Formula  Symmetry  Method  Result
PtMn₂Ti₃  P4/mmm, No. 123  r²SCAN  resistivity at 300 K (a) 10 μΩ cm; resistivity at 300 K (c) 17 μΩ cm
Pd5InSe  P4/mmm  r²SCAN  resistivity at 300 K (a) 36 μΩ cm; resistivity at 300 K (c) 26 μΩ cm
Mg₁₂Sr  I4/mmm, No. 139  r²SCAN  resistivity at 300 K (a) 16 μΩ cm; resistivity at 300 K (c) 9.4 μΩ cm
Zr₅Sb₃As  P6₃/mcm, No. 193  r²SCAN  resistivity at 300 K (a) 96 μΩ cm; resistivity at 300 K (c) 54 μΩ cm
RuNb₄Ta₄  I4/mmm, No. 139  PBEsol + spin-orbit coupling  resistivity at 300 K (a) 30 μΩ cm; resistivity at 300 K (c) 14 μΩ cm
Pt₃CaP  P4/nmm, No. 129  PBEsol + spin-orbit coupling  resistivity at 300 K (a) 84 μΩ cm; resistivity at 300 K (c) 50 μΩ cm
Y4CN  Imma  r²SCAN  resistivity at 300 K (a) 56 μΩ cm; resistivity at 300 K (b) 51 μΩ cm; resistivity at 300 K (c) 54 μΩ cm
Zr₂ScN₃  Immm, No. 71  r²SCAN  resistivity at 300 K (a) 12 μΩ cm; resistivity at 300 K (b) 12 μΩ cm; resistivity at 300 K (c) 16 μΩ cm
AuPt₂Mg₃  P4/mmm, No. 123  PBEsol + spin-orbit coupling  resistivity at 300 K (a) 6.5 μΩ cm; resistivity at 300 K (c) 4.6 μΩ cm
Ti2Nb3Ru  P63/mmc  r²SCAN  resistivity at 300 K (a) 39 μΩ cm; resistivity at 300 K (c) 76 μΩ cm